[r²SCAN] MnNi₂Al₃ in P-3m1, neutral Mn monovacancy (V_Mn): change of the net moment by a vacancy = 4.23 μB
[r²SCAN] Rb6Cu3Mn2TaSe4S8 in Fddd, neutral Cu vacancy: change of the net moment by a vacancy = -1 μB